Simulation summary

GaBAs₂ [P3m1]; PET-OMAD-S+D3(BJ) (machine-learned potential); cell volume 69.61 Å³; number of formula units Z 1
t-LaNbO₄; GGA-PBEsol; volume of the unit cell 332.9 Å³; number of formula units Z 4
Ba₃SrSi₂S₈ [C2]; GGA-PBEsol; cell volume 746.3 Å³; number of formula units Z 2; volume per atom 26.65 Å³
NbSiC2 [P3m1]; GGA-PBEsol; unit cell volume (12 atoms) 145.7 Å³
AuGeSb [P2₁3]; OFR2; unit-cell volume 260.8 Å³; number of atoms in the cell 12; volume per atom 21.73 Å³
anti-K2NiF4-type Ca₄Sb₂O; HSE; cell volume V 358.3 Å³; number of formula units Z 2; volume per atom 25.59 Å³
TiAlCo2 [P4/mmm]; mBEEF; volume of the conventional unit cell (Z = 1) 48.78 Å³; volume per atom 12.20 Å³
CaAl₂Se₄ [I422]; r2SCAN+D3(BJ)-ATM; volume of the conventional unit cell 347.9 Å³; number of atoms in the cell 14
half-Heusler GdNiBi; GGA-PBEsol; unit cell volume (12 atoms) 265.4 Å³
CsLuInF₇ [Amm2]; SevenNet-0 (machine-learned potential); unit cell volume 336.2 Å³; number of formula units Z 2
Nb7Co6 [R-3m]; MACE-MPA-0 (machine-learned potential); cell volume (hexagonal axes, 39 atoms) 562.0 Å³; volume per atom 14.41 Å³
SnAu₂GeP₄ [I4̄2m]; rMS-RPBEl; unit cell volume (16 atoms) 353.7 Å³
Gd₂CBr₂ [P3̄m1]; r2SCAN+rVV10; cell volume (Z = 1) 122.0 Å³
Na6Si3OS8 [P21/c]; LDA; cell volume V (Z = 4) 1473 Å³
RbPu(SO₄)₂ [P2/c]; r2SCAN+U; unit cell volume 372.5 Å³; number of formula units Z 2
MgAl₂GeO₆ [C2/c]; GGA-PBEsol; cell volume 449.1 Å³; number of formula units Z 4; volume per atom 11.23 Å³
alpha-MnS [Fm-3m]; GGA-PBE (remark: not the ground state); unit cell volume 131.6 Å³; number of atoms in the cell 8
TiCuAl2 [P4/mmm]; GGA-PBE; unit cell volume 59.03 Å³; number of formula units Z 1
Fe2Co [Cmme]; PET-OMat-S (machine-learned potential); cell volume V (12 atoms) 136.7 Å³
CsBaF₃ [R3c]; r²SCAN; unit cell volume (hexagonal axes, Z = 6) 746.1 Å³
Nb₄NiPt [P4mm]; GGA-PBEsol; cell volume V 96.03 Å³; number of atoms in the cell 6
HfTaS₃Te [P3m1]; rev-vdW-DF2; unit-cell volume 133.0 Å³; number of formula units Z 1; volume per atom 22.17 Å³
In₃GaS₄Te₂ [P1]; HSE; conventional cell volume 303.8 Å³; number of atoms in the cell 10
In₄GaAs₅ [I4̄]; HSE; volume of the unit cell 544.5 Å³; number of formula units Z 2; volume per atom 27.22 Å³
Zr₆C₅ [C2/m]; N12; volume of the unit cell (Z = 2) 301.8 Å³
InGa₂P₃ [I4̄m2]; r²SCAN; unit cell volume (Z = 2) 263.6 Å³
CdGaAlS4 [I-4]; r²SCAN; unit cell volume 318.6 Å³; number of atoms in the cell 14
SiGe [Imm2]; r²SCAN; conventional cell volume (8 atoms) 180.4 Å³
CaPd₂Pt₂Ag [Imm2]; HSE; unit cell volume (12 atoms) 213.4 Å³; volume per atom 17.78 Å³
Pd₆CuIn [P4/mmm]; r²SCAN; conventional cell volume 120.5 Å³; number of atoms in the cell 8
MnNi₂Mg₃ [P4/mmm]; HSE (remark: not the ground state; doubtful: it relaxed to a cell whose proportions differ from the given one's by over 8%); unit cell volume 96.34 Å³; number of atoms in the cell 6
SnGeSSe3 [P3m1]; rev-vdW-DF2; unit cell volume 284.5 Å³; number of formula units Z 2; volume per atom 23.71 Å³